First-principles data

| compound | symmetry | theory | result |
|---|---|---|---|
| orthorhombic Pt₂GeSi | Pmc2₁, orthorhombic | PET-MAD-S 1.6 (machine-learned potential) | volume of the conventional unit cell 126.5 Å³; number of atoms in the cell 8; volume per atom 15.81 Å³ |
| cubic BaSrZr₂O₆ | Fm3̄m, cubic | PET-OMAD-S (machine-learned potential) | volume of the conventional unit cell 574.4 Å³; number of atoms in the cell 40 |
| Ti2SnC MAX phase | P63/mmc | GGA-PBEsol | volume of the conventional unit cell (8 atoms) 116.5 Å³ |
| orthorhombic LaCoO₃ | Imma, orthorhombic | GGA-PBEsol | volume of the conventional unit cell (Z = 4) 217.6 Å³; volume per atom 10.88 Å³ |
| Ba2ScBiO2Te3 | Cm | r2SCAN meta-GGA | volume of the conventional unit cell 522.5 Å³; number of formula units Z 2; volume per atom 29.03 Å³ |
| monoclinic PtTcF₆ | C2/m, monoclinic | r2SCAN meta-GGA | volume of the conventional unit cell 236.0 Å³; number of atoms in the cell 16; volume per atom 14.75 Å³ |
| Ti2Ni7 | Fmmm | EAM (force field) | volume of the conventional unit cell (Z = 4) 444.5 Å³ |
| orthorhombic La₂AgAuSn₄ | Amm2, orthorhombic | HSE06 hybrid DFT | volume of the conventional unit cell (Z = 2) 412.5 Å³ |
| cubic La₂O₃ | Ia3̄, cubic | r2SCAN meta-GGA | volume of the conventional unit cell 1474 Å³; number of formula units Z 16; volume per atom 18.42 Å³ |
| tetragonal Hf₂Rh | I4/mmm, tetragonal | r2SCAN meta-GGA | volume of the conventional unit cell 111.4 Å³; number of atoms in the cell 6 |
| monoclinic Ba₂HgO₂Br₂ | C2/m, monoclinic | r2SCAN meta-GGA | volume of the conventional unit cell 372.5 Å³; number of formula units Z 2 |
| tetragonal Cu₂AlBS₄ | I4̄, tetragonal | PET-MAD-S 1.6 (machine-learned potential) | volume of the conventional unit cell (Z = 2) 258.9 Å³; volume per atom 16.18 Å³ |
| monoclinic Li₆NICl₂ | C2/m, monoclinic | HSE06 hybrid DFT | volume of the conventional unit cell (20 atoms) 371.8 Å³ |
| tetragonal Fe₂Ni₄GeSi | P4/mmm, tetragonal | DFT-LDA | volume of the conventional unit cell 84.99 Å³; number of formula units Z 1; volume per atom 10.62 Å³ |
| cubic SnO₂ | Pa3̄, cubic | PET-MAD-S 1.6 (machine-learned potential) | volume of the conventional unit cell 132.5 Å³; number of formula units Z 4; volume per atom 11.04 Å³ |
| monoclinic Cd₃HgSSe₂Te | Cm, monoclinic | GGA-PBEsol | volume of the conventional unit cell 459.9 Å³; number of formula units Z 2 |
| monoclinic HfZr₂Ni₄As₄ | Pm, monoclinic | GGA-PBEsol | volume of the conventional unit cell 172.7 Å³; number of formula units Z 1 |
| hexagonal Zr₂GaC | P6₃/mmc, hexagonal | r2SCAN meta-GGA | volume of the conventional unit cell (8 atoms) 136.1 Å³; volume per atom 17.01 Å³ |
| monoclinic SrCuMn₂O₆ | C2/m, monoclinic | r2SCAN meta-GGA | volume of the conventional unit cell (Z = 2) 257.4 Å³ |
| Zn3BeO4 | I-42m | HSE06 hybrid DFT | volume of the conventional unit cell (Z = 2) 166.1 Å³ |
| Li2HfNb6O11 | P-3m1 | r²SCAN0 | volume of the conventional unit cell 239.2 Å³; number of atoms in the cell 20 |
| matlockite-type BaBrF | - | r2SCAN meta-GGA | volume of the conventional unit cell (Z = 2) 153.0 Å³ |
| schafarzikite-type CoAs₂O₄ | - | r²SCAN+U | volume of the conventional unit cell 397.0 Å³; number of atoms in the cell 28 |
| rhombohedral DyOF | - | HSE06 hybrid DFT | volume of the conventional unit cell (hexagonal axes, 18 atoms) 240.1 Å³; volume per atom 13.34 Å³ |
| W2IrRh | I4/mmm | GGA-PBEsol | volume of the conventional unit cell 116.6 Å³; number of atoms in the cell 8 |
| hexagonal Pd₂Ge | P6̄2m, hexagonal | HSE12 | volume of the conventional unit cell 133.5 Å³; number of atoms in the cell 9 |
| hexagonal SiO₂ | P6₂22, hexagonal | PBE+D3 | volume of the conventional unit cell 125.1 Å³; number of formula units Z 3 |
| rhombohedral In₂Al₃As₄Sb | R3m, rhombohedral | GGA-PBEsol | volume of the conventional unit cell (hexagonal axes) 785.6 Å³; number of formula units Z 3 |
| Hg4PbTe5 | R-3m | GGA-PBEsol | volume of the conventional unit cell (hexagonal axes) 846.6 Å³; number of atoms in the cell 30 |
| hexagonal SiGe | P6₃/mmc, hexagonal | GFN1-xTB (tight binding) | volume of the conventional unit cell 74.35 Å³; number of atoms in the cell 4 |
| 2H-LiNbS₂ | P6₃/mmc, hexagonal | r²SCAN+rVV10 | volume of the conventional unit cell (Z = 2) 125.4 Å³; volume per atom 15.67 Å³ |
| tetragonal SnGeO₄ | I4₁/a, tetragonal | rigid-ion Morse (force field) | volume of the conventional unit cell 261.2 Å³; number of atoms in the cell 24 |